Within HSE06, InAlTe<sub>3</sub> in Cc is found to have a N<sub>v</sub>*K* (electrons, HSE06) of 2.3, a m<sub>e</sub>* (HSE06, lightest direction) of 0.21 m0, a m<sub>e</sub>* (HSE06, heaviest direction) of 0.46 m0, a smallest HSE06 direct gap between the first and second conduction bands near the band edge of 0.18 eV, an assured HSE06 conduction-band complexity factor of 2.3 and an assured DOS mass m<sub>d</sub>* for electrons from HSE06 of 0.54 m0.
Within HSE06, HfSeS in P3m1 is found to have a N<sub>v</sub>*K* (electrons, HSE06) of 6.9, a m<sub>e</sub>* (HSE06, lightest direction) of 0.43 m0, a m<sub>e</sub>* (HSE06, heaviest direction) of 2.59 m0, a smallest HSE06 direct gap between the first and second conduction bands near the band edge of 2.71 eV, an assured HSE06 conduction-band complexity factor of 6.9 and an assured DOS mass m<sub>d</sub>* for electrons from HSE06 of 2.15 m0.